Simulation summary

Cs$_3$I$_9$Y$_2$ [P6$_3$/mmc] | r²SCAN+rVV10 | electron density-of-states effective mass: 0.85 m_e | conduction-band effective DOS at 300 K: 2e+19 cm⁻³ | splitting between the lowest and second-lowest conduction bands: 0.00 eV | m$_h$*: 1.8 m_e | hole density-of-states effective mass: 2.1 m_e | VB effective density of states at 300 K: 7.4e+19 cm⁻³
AcNiSb [P63/mmc] | HSE06 hybrid DFT | calculated electronic band gap: 0.00 eV
Fe$_5$SnU [Pnma] | r2SCAN meta-GGA | site-resolved magnetic moment (U): -2.43 μ_B | site-resolved magnetic moment (Sn): -0.05 μ_B
As$_2$HgK$_4$ [R$\bar{3}$m] | HSE06+D3 | calculated direct gap E$_g$^dir: 1.60 eV | volumetric mass density: 3.37 g cm⁻³ | energy relative to competing phases: -52 meV atom⁻¹
Ge$_2$Si$_2$WZr [P4mm] | revTPSS | density of electronic states g(E) within roughly 0.2 eV on either side of the Fermi level: 0.292 states/eV per atom
Cu$_2$O$_4$Y [I4$_1$/a] | r2SCAN meta-GGA | C$_{16}$: 26.7 GPa
At$_4$GeO$_{12}$ [P$\bar{1}$] | r2SCAN meta-GGA | convex hull distance ΔE$_{hull}$: 58 meV atom⁻¹ | volumetric mass density: 7.41 g cm⁻³ | SOC-corrected formation energy: -0.405 eV per atom
cubic AgCl(111)/rhombohedral SnSb$_2$Te$_4$(0001) junction | r²SCAN+rVV10 | work of separation (WoS): 0.454 J m⁻² | shortest film–substrate distance: 2.83 Å | potential step due to the interface dipole: 1.65 eV
Ca$_2$NiSn$_3$ [Fmmm] | r2SCAN meta-GGA | real relative permittivity (n² − k²) at 633 nm: -0.03 | dielectric loss factor ε″ at 633 nm wavelength: 17
CrPt$_3$V [C2/c] | r2SCAN meta-GGA | N(E$_F$) with SOC: 0.73 per eV per atom | SOC-corrected cohesive energy: 5.20 eV per atom
Mg$_3$Pt$_2$Y$_4$ [P2/m] | r2SCAN meta-GGA | Fermi-level DOS projected onto Y 4d orbitals (per eV per Y atom): 0.99 | Fermi-level DOS projected onto Pt 5d orbitals (per eV per Pt atom): 0.11
PS$_2$Y$_3$ [C2/m], C2/m atomic arrangement | MS2 | density of electronic states g(E) within roughly 0.4 eV on either side of the Fermi level: 0.354 states/eV per atom